formula; space group; method; mean Ca on-site force constant [N/m]; mean Mg on-site force constant [N/m]; mean O on-site force constant [N/m]
Ca2MgO3; #164; r2SCAN; 177; 120; 140